First-principles data

crystal	space group	system	theory	remark	result
GeTeS	P21/c	-	r2SCAN+rVV10	-	formation energy per atom -0.2 eV atom⁻¹
SrTiN2	P4/nmm	C on N's site, site 2a at 0.75 0.25 0	HSE06 hybrid DFT	further charges may be stable	(1-/3+) CTL above the VBM 0.65 eV; (1-/3+) CTL below the CBM 1.30 eV
AuIrB	Fddd	-	r2SCAN meta-GGA	-	density of states at the Fermi energy 0.18 per eV per atom
Si18Ge13Se47Te22 glass	-	-	r2SCAN+rVV10	a learned potential made the glass	vibrational specific heat (harmonic, T = 100 K) 0.203 J/(g K); vibrational specific heat (harmonic, T = 150 K) 0.243 J/(g K); vibrational specific heat (harmonic, T = 200 K) 0.266 J/(g K); vibrational specific heat (harmonic, T = 250 K) 0.280 J/(g K); vibrational specific heat (harmonic, T = 300 K) 0.289 J/(g K); vibrational specific heat (harmonic, T = 400 K) 0.298 J/(g K)